When AgCuSb2Se4 (C2) is calculated with r2SCAN+rVV10 (remark: may be too low, without LO-TO splitting), the maximum phonon frequency is 203 cm^-1.

We ran r2SCAN on Ni7Al12 (P-1, #2) and found that its shortest Ni–Al bond length is 2.38 angstrom.

We ran EAM (force field) on CuMo8 (I4/mmm, #139) (uniaxial [110] strain of +1%) and found that its energy difference ΔE with respect to the unstrained lattice is 1.337 meV atom⁻¹ and its uniaxial stress (+ tensile, − compressive) is 2.796 GPa.

We ran r2SCAN on YCu2Si2 (P4/nmm) and found that its interband ε_2 at 3 eV is 15 and its interband ε_2 at 5 eV is 9.1.